First-principles data

Task: estimate the r2SCAN meta-GGA result for tetragonal Ba2Cu6P5 in #139.
Answer: bare Drude plasma energy 4.12 eV, smallest eigenvalue of the unscreened plasma frequency tensor 2.22 eV, lowest-energy plasmon 13.70 eV, plasmonic quality factor −ε1/ε2 at 633 nm 0.17, solar energy absorption of an opaque layer 50 % and daylight transmission at 10 nm thickness 65 %

Task: estimate the DFT (PBEsol) result for the (10-10) face of hexagonal Mg3RuRh2Sn3 in #189 (13.0 Å thick layer).
Answer: DOS within ~0.2 eV of EF 0.553 states/eV per atom

Q: What does r2SCAN meta-GGA give for orthorhombic Cu3TaTe2S2 in #35?
A: The calculated SOC-corrected minimum direct gap is 1.84 eV.

Task: estimate the HSE06 hybrid DFT result for Mn replacing Ti in tetragonal TiNi2Al3 in #123 (1-in-4 replacement).
Answer: DOS within ~0.4 eV of EF 0.306 states/eV per atom, spin polarisation of the electronic states near the Fermi level 0.38 %, total spin moment per cell 3.599 Bohr magnetons and largest local spin magnetic moment μ_spin 3.964 Bohr magnetons

Q: What does r2SCAN meta-GGA give for Hg3(AsO4)Cl in P213?
A: The energy separation between the two highest valence bands is 0.00 eV.

Task: estimate the DFT (PBEsol) result for rhombohedral SrCd3In6O12Te in #160.
Answer: average electron effective mass 0.19 m₀

Q: What does r2SCAN+rVV10 give for monoclinic Na3Pm2AcSe6 in #12 (remark: 4f levels left out)?
A: The E_above_hull is 7 meV per atom, the crystallographic density Dx is 5.30 g/cc and the formation energy with SOC is -1.964 eV atom⁻¹.

Task: estimate the DFT-LDA result for hexagonal MgCN2 (magnesium cyanamide) in #194 (strained +4.5% in shear between [1-100] and [0001]).
Answer: total energy per atom referenced to zero strain 0.287 meV per atom and τ 0.245 GPa

Q: What does r2SCAN meta-GGA give for monoclinic Ca2AuGa3 in #8 (-1.6% [001] uniaxial strain)?
A: The lattice parameter a is 10.54 Å, the cell length b is 4.461 Å, the lattice parameter c is 7.145 Å, the crystallographic density Dx is 6.433 g/cc, the average nearest-neighbor distance is 2.772 Å and the min. Ga–1NN distance is 2.612 Å.

Q: What does HSE06 hybrid DFT give for triclinic NiGeO2 in #1?
A: The MFP below which phonons contribute 50% of κ_lat at 300 K (HSE06, BTE) is 27.8 nm and the 4-phonon to total scattering rate ratio τ_4ph⁻¹/τ_tot⁻¹ for heat-carrying modes at 300 K (HSE06) is 16 %.

Task: estimate the r2SCAN + spin-orbit coupling result for p-type conduction in tetragonal Nb2Co2GaBi in #122 (remark: The undoped crystal's own electrons and holes change the coefficient by 10 μV/K or more up to 10¹⁹ per cm³ at 900 K, and the second set's often at heavier doping and lower temperature too. Those values hang on the gap, and on giving electrons and holes the same relaxation time. HSE06 gives these bands a gap of 1.25 eV).
Answer: Seebeck coefficient (1e+18 cm⁻³ doping, 900 K) 230 μV K⁻¹, Seebeck coefficient (1e+19 cm⁻³ doping, 900 K) 621 μV K⁻¹, Seebeck coefficient (1e+20 cm⁻³ doping, 900 K) 446 μV K⁻¹ and Seebeck coefficient (1e+21 cm⁻³ doping, 900 K) 254 μV K⁻¹

Q: What does r2SCAN meta-GGA give for monoclinic Ca2Cu2In in #15?
A: The average Bader charge of Ca is 1.33 e, the average Bader charge of Cu is -0.87 e and the average Bader charge of In is -0.93 e.

Q: What does SevenNet-l3i5 (machine-learned potential) give for trigonal Ca2Au2PSb in #156 (remark: without LO-TO splitting)?
A: The highest-frequency Γ mode without LO–TO splitting is 181 cm⁻¹.

Task: estimate the r2SCAN meta-GGA result for tetragonal Ac2Mn2As2O3 in #139.
Answer: V/N 18.4 Å3/atom

Task: estimate the r2SCAN meta-GGA result for Ca6AsN2Br3 in C2/m.
Answer: Br 4p electron count per atom (filled states) 5.7 and normalized first moment of the occupied Br 4p projected density of states about the VBM -4.22 eV

Q: What does r2SCAN+rVV10 give for hexagonal Rb2Se2 in #189?
A: The root-mean-square displacement of Rb along one axis at 0 K is 0.056 Å and the root-mean-square displacement of Se along one axis at 0 K is 0.055 Å.